According to r2SCAN + spin-orbit coupling, Mg(H2PO4)2·4H2O (P-1) has a r2SCAN-calculated gap including spin-orbit effects of 6.37 eV.